DFT results

Compound; Symmetry; System; Method; Remark; Result
Zr₃₃.₃₃O₆₆.₆₇ glass; -; europium incorporated on the zirconium site, averaged over sites; HSE06; "this method failed its lab check; a learned potential made the glass"; "acceptor level (0/-) above Ev 1.02 eV; acceptor level (0/-) below Ec 4.19 eV; double acceptor level (-/2-) above Ev 4.13 eV; double acceptor level (-/2-) below Ec 1.08 eV"
4H-SiC; P6₃mc; cobalt incorporated on the carbon sublattice, 2a site at (0, 0, 0.19); HSE06; -; "double donor level (2+/+) above Ev 0.74 eV; double donor level (2+/+) below Ec 2.41 eV; donor level (+/0) above Ev 2.29 eV; donor level (+/0) below Ec 0.85 eV; acceptor level (0/-) above Ev 2.51 eV; acceptor level (0/-) below Ec 0.63 eV"
MgGeP₂; I4̄2d; carbon incorporated on the phosphorus sublattice; r²SCAN with HSE06 band edges; -; "acceptor level (0/-) above Ev 0.36 eV; acceptor level (0/-) below Ec 1.75 eV"
monoclinic InNbO₄; -; magnesium incorporated on the indium sublattice; DD-RSH-CAM; -; "donor level (+/0) above Ev 1.61 eV; donor level (+/0) below Ec 4.34 eV; acceptor level (0/-) above Ev 1.91 eV; acceptor level (0/-) below Ec 4.04 eV"
Mg2SnS4; Pnma; N on S's site, site 4c at 0.41 0.25 0.3; r²SCAN with HSE06 band edges; -; "transition level (3+/0) above Ev 0.60 eV; transition level (3+/0) below Ec 2.64 eV; acceptor level (0/-) above Ev 0.85 eV; acceptor level (0/-) below Ec 2.39 eV"
Sr₂SnS₄; Ama2; tin on the sulfur site, Wyckoff position 8c at (0.05, 0.27, 0.16); HSE06; -; "triple donor level (3+/2+) above Ev 0.58 eV; triple donor level (3+/2+) below Ec 3.02 eV; transition level (2+/0) above Ev 2.23 eV; transition level (2+/0) below Ec 1.37 eV; acceptor level (0/-) above Ev 2.53 eV; acceptor level (0/-) below Ec 1.08 eV"
amorphous Al2O3; -; S on Al's site, mean over sites; r²SCAN; "the same calculation in HSE06 failed its lab check; a learned potential made the glass"; "triple donor level (3+/2+) above Ev 1.38 eV; double donor level (2+/+) above Ev -0.27 eV; donor level (+/0) above Ev 2.52 eV; transition level (3+/+) above Ev 0.56 eV"
CaPt₃O₆; Cmmm; nitrogen incorporated on the oxygen sublattice, frac. coords [0.21, 0.37, 0], Wyckoff 8p; r²SCAN with HSE06 band edges; further charges may be stable; "acceptor level (0/-) above Ev 0.60 eV; acceptor level (0/-) below Ec 0.51 eV"